Simulation summary

compound	space group	system	theory	remark	result
GaCo8Zr3	R3m, no. 160	-	DFT (r2SCAN)	-	energy above hull (E_hull) 64 meV/atom; atomization energy per atom 5.03 eV atom⁻¹; Fermi-level density of states 0.98 per eV per atom; Sommerfeld constant without mass enhancement 27.6 mJ/(mol K²); crystallographic density D_x 8.35 g cm⁻³
CuPd2Mo	P4/mmm, no. 123	-	DFT (r2SCAN)	-	energy above hull (E_hull) 23 meV/atom; atomization energy per atom 4.50 eV atom⁻¹; Fermi-level density of states 0.52 per eV per atom; Sommerfeld constant without mass enhancement 4.92 mJ/(mol K²); crystallographic density D_x 10.97 g cm⁻³
amorphous H-Si-N-O (30 at.% Si, 20 at.% N and 10 at.% O, balance H, density 2.102 g/cm³)	-	-	r2SCAN+rVV10	a learned potential made the glass	phonon entropy S_ph (T = 300 K) 1.23 k_B per atom; E_ZPE 156 meV/atom
Ni2VMg2Li	I41/amd, no. 141	double counting: fixed, bands: pbesol, kelvin: 600	PBEsol+DMFT at 600 K with a fixed double counting	-	spectral weight on magnetic ions normalised to the total at the poorer edge of the DMFT energy gap, assigned 0 if there is no gap or a broad band sets it 0.00 %; electronic heat capacity coefficient by DMFT 16.8 mJ/(mol K²)